r2SCAN meta-GGA gives BaYPt (P4/nmm, tetragonal) a total magnetic moment per atom of 0.05 μ_B/atom.

r2SCAN meta-GGA gives WFeB (Pnma) a single-crystal elastic constant C11 of 514 GPa, a single-crystal elastic constant C12 of 251 GPa, a single-crystal elastic constant C13 of 154 GPa, a single-crystal elastic constant C22 of 456 GPa, a single-crystal elastic constant C23 of 178 GPa and a single-crystal elastic constant C33 of 450 GPa.

r²SCAN+rVV10 predicts that Na₂MgSn₂Se₆ (C2/m, monoclinic) has an electron effective mass along [100] of 0.42 m_e, an electron effective mass along b of 0.74 m_e and an out-of-plane (⊥ ab) electron effective mass m* of 0.91 m_e.

r2SCAN meta-GGA gives Ti₂CTe (P6₃/mmc, hexagonal) a real part of the dielectric constant at a wavelength of 633 nm of 3.0 and an imaginary permittivity ε″ at 633 nm of 13.

optB88-vdW gives Ca3IrIn3Ge2 (P-62m) a theoretical E_gap of 0.00 eV.

r2SCAN meta-GGA predicts that Zr5Ru6Zn (Immm) (remark: metallic, and in good metals electrons carry most of the heat) has a ratio of bulk modulus to shear modulus of 2.24, a longitudinal speed of sound of 5.73 km/s, a transverse elastic wave velocity vt of 3.03 km/s, a mean acoustic wave velocity of 3.39 km/s, a θD of 396 K and a minimal lattice thermal conductivity (k_min) of 1.0 W/m·K.

r2SCAN meta-GGA predicts that La2Cu4Zn5 (Fmmm) has an atomic volume of 17.6 A^3/atom.

r²SCAN+U predicts that Ba₃ZrV₂O₉ (C2, monoclinic) has an electron occupation of the 5p subshell per barium atom of 5.9, a mean energy of the filled barium 5p states measured from the valence band edge of -11.34 eV, an electron occupation of the 4d subshell per zirconium atom of 1.9, a mean energy of the filled zirconium 4d states measured from the valence band edge of -4.05 eV, an electron occupation of the 3d subshell per vanadium atom of 3.0 and a mean energy of the filled vanadium 3d states measured from the valence band edge of -3.38 eV.

r2SCAN meta-GGA predicts that Rh6IrZn (C2/m) has a DOS at the Fermi level of 0.99 per eV per atom.

r²SCAN+rVV10 predicts that RbMgPuSe₃ (Cmcm, orthorhombic) has a formation energy of -1.67 eV/atom.

r²SCAN+rVV10 with HSE06 band edges predicts that a hydrogen interstitial (Hᵢ) in O1-NiO₂ (in equilibrium with the phases into which the crystal would decompose) (remark: further charges may be stable) has an energy of formation for net charge +1 with the electron chemical potential at the VBM of -1.28 eV and an energy of formation for net charge -1 with the electron chemical potential at the VBM of 3.95 eV.

r2SCAN meta-GGA gives SmCo₂Al₈ (Pbam, orthorhombic) an elastic shear modulus of 77.0 GPa, an E of 188 GPa, a Poisson's ratio σ of 0.22, a density of 4.60 g/cm3, a bulk modulus −V(∂P/∂V) of 113 GPa and a universal anisotropy of 0.10.

HSE06 hybrid DFT gives Ga2SiO5 (Cmcm) an atomic volume of 10.0 A^3/atom.

HSE06 hybrid DFT gives Rb₂BaZn₂O₄ (C2/m, monoclinic) a theoretical direct band gap of 3.47 eV and a theoretical Eg^SOC of 3.26 eV.

r2SCAN meta-GGA predicts that Zr6Pt7Al16 (Fm-3m) has a zirconium electric field gradient (Vzz) of 4.67 ×10²¹ V/m², an EFG asymmetry parameter η at the Zr site of 0.00, a magnitude of e²qQ/h at the Zr site of 19.9 MHz and a highest nuclear quadrupole resonance frequency of zirconium of 5.97 MHz.

r²SCAN shifted to the HSE06 gap predicts that Be₂Si₂AsP₃ (C2, monoclinic) has a theoretical absorption edge offset above Eg of 1.37 eV, a direct optical absorption onset E_onset at 10 μm⁻¹ of 3.83 eV, an α at 589 nm (direct transitions only) of 0.028 per μm and an ideal solar cell efficiency for a 0.5 μm thick absorber with direct absorption only of 3.1 %.

r2SCAN meta-GGA gives Y3Ru2Ge7 (Cmmm) a plasma frequency of 3.55 eV, an rms electron group velocity at EF of 5.16 ×10⁵ m/s, a product of resistivity and mean free path of 21.6 ×10⁻¹⁶ Ω m², a ħω_p,min of 2.08 eV, a maximum plasma frequency of 4.37 eV and a ρ × λ (best axis) of 14.5 ×10⁻¹⁶ Ω m².

r2SCAN meta-GGA predicts that Si(001)/SiO₂ interface with a dimer and interstitial Ni (0.42×10¹⁴ per cm²) (remark: another sort of site lies lower; an idealized interface; this method failed its lab check) has an E_seg (from bulk Si) of -0.23 eV and a dopant-induced potential step at the SiO₂/Si interface (positive when SiO₂ bands rise relative to Si) of -0.01 eV.

r²SCAN+rVV10 gives NaTl₅Cl₆ (C2/m, monoclinic) a theoretical direct band gap of 2.85 eV and a theoretical Eg^SOC of 2.60 eV.

AM05 gives tungsten at the niobium position (W_Nb) in Nb₂C (P3̄m1, trigonal) (1 in 18) a density of states within about 0.4 eV of the Fermi energy of 0.478 states/eV per atom.

r2SCAN meta-GGA predicts that MoP (I41md) has an absorption cross section per particle volume (C_abs/V) for a small sphere immersed in water, 400 to 700 nm of 10 μm²/μm³ and an absorption cross section per particle volume (C_abs/V) for a small sphere immersed in water, 700 to 1350 nm of 6.8 μm²/μm³.

derived from r²SCAN and from AFQMC on cohesion (with the RPA's size correction) gives Mg₅SeS₄ (I4/mmm, tetragonal) a cohesive energy density (CED) by auxiliary-field QMC of 0.216 eV/Å³.

r²SCAN with HSE06 band edges predicts that a bismuth-on-tellurium antisite defect (Bi_Te) in chekhovichite (Bi₂Te₂O₅(TeO₃)₂) (site 4e at 0.18 0.64 0.07, in the growth that favours it most) has an energy of formation for net charge -1 with the electron chemical potential at the VBM of 2.47 eV.

r2SCAN meta-GGA predicts that Y8CoSn2 (C2/m) has a magnitude of ms(Co) with SOC of 0.89 Bohr magnetons.